CsAl3Se8O21 in P-62c / r2SCAN / conduction-band density-of-states effective mass: 5.3 m_0 / NC (300 K): 3.1e+20 per cm³ / E_CB2 − E_CB1: 0.00 eV / hole mass: 6.3 m_0 / mh* (DOS): 4.3 m_0 / VB effective density of states at 300 K: 2.2e+20 per cm³
HgNa6Cl8 in Fm-3m / r2SCAN / conduction-band density-of-states effective mass: 0.66 m_0 / NC (300 K): 1.3e+19 per cm³ / E_CB2 − E_CB1: 2.76 eV / hole mass: 3.1 m_0 / mh* (DOS): 11 m_0 / VB effective density of states at 300 K: 8.9e+20 per cm³
ZnH2C4O4 in C2/c / r2SCAN / conduction-band density-of-states effective mass: 7.8 m_0 / NC (300 K): 5.5e+20 per cm³ / E_CB2 − E_CB1: 0.08 eV / hole mass: 10 m_0 / mh* (DOS): 15 m_0 / VB effective density of states at 300 K: 1.4e+21 per cm³
UCu2Ra2S5 in C2/m / r2SCAN / conduction-band density-of-states effective mass: 8.3 m_0 / NC (300 K): 6e+20 per cm³ / energy separation to the next conduction band of the same spin: 0.13 eV / hole mass: 2.5 m_0 / mh* (DOS): 3.3 m_0 / VB effective density of states at 300 K: 1.5e+20 per cm³
SnCsF5 in P4/mmm / r2SCAN / conduction-band density-of-states effective mass: 0.73 m_0 / NC (300 K): 1.5e+19 per cm³ / E_CB2 − E_CB1: 3.21 eV / hole mass: 6.4 m_0 / mh* (DOS): 11 m_0 / VB effective density of states at 300 K: 9.2e+20 per cm³
LiHSeO3 in P212121 / r2SCAN / conduction-band density-of-states effective mass: 4.2 m_0 / NC (300 K): 2.1e+20 per cm³ / E_CB2 − E_CB1: 0.00 eV / hole mass: 4.8 m_0 / mh* (DOS): 6.4 m_0 / VB effective density of states at 300 K: 4.1e+20 per cm³
IrAsP in P21/c / r2SCAN / conduction-band density-of-states effective mass: 1.1 m_0 / NC (300 K): 3e+19 per cm³ / E_CB2 − E_CB1: 0.71 eV / hole mass: 0.37 m_0 / mh* (DOS): 1.1 m_0 / VB effective density of states at 300 K: 3.1e+19 per cm³
Na2CoGeO4 in Pc / r²SCAN+U / conduction-band density-of-states effective mass: 0.24 m_0 / NC (300 K): 3e+18 per cm³ / energy separation to the next conduction band of the same spin: 3.21 eV / energy distance to the bottom of the conduction band of opposite spin: 0.21 eV / hole mass: 11 m_0 / mh* (DOS): 9.0 m_0